Ba2TiPbO6 (space group No. 38); DFT-r2SCAN; volume of the unit cell (20 atoms): 291.9 Å³; volume per atom: 14.60 Å³
cubic sodium tantalum oxide (space group No. 221); r2SCAN+SOC; unit-cell volume: 61.30 Å³; number of atoms in the cell: 5
Pt4Pd3 (space group Immm); DFT-r2SCAN; conventional cell volume (Z = 2): 211.4 Å³
Ca3CoC4 (space group No. 12); DFT-PBEsol; unit cell volume: 237.8 Å³; number of formula units Z: 2